Simulation summary

formula	space group	system	method	computed smallest direct gap [eV]
In₂ZrSe₃	#11	+2.4% (010) biaxial strain, out-of-plane dimension fixed	HSE06 hybrid DFT	0.585
BaCaTe2	P4/mmm	on the lattice of SrCaTe2	r2SCAN0	2.953
Na₂YBiSe₄	#10	-	r2SCAN+SOC	1.690
Sc₄S₃O₄	#38	-	r2SCAN meta-GGA	1.904